First-principles data

PBE+D3(BJ) predicts that Bi2Sb2STeSe4 (Cm) has a mixing enthalpy with respect to C2/m Bi2Sb2STe5 and C2/m Bi2Sb2SSe5 of 2.137 meV per atom.